ordered Sn0.25Ge0.125Si0.625 (Cmm2, No. 35)
functional: GGA-PBE
cell volume: 388.4 Å³
number of atoms in the cell: 16
volume per atom: 24.28 Å³

ZnSnS2 (P4/mmm, No. 123)
functional: GGA-PBEsol
cell volume: 79.05 Å³
number of atoms in the cell: 4
volume per atom: 19.76 Å³

Cu3Ru (P-6m2, No. 187)
functional: r2SCAN+SOC
cell volume (4 atoms): 48.87 Å³

B2Al4P5As (P3m1)
functional: PET-OMAD-S (machine-learned potential)
cell volume: 213.0 Å³
number of formula units Z: 1
volume per atom: 17.75 Å³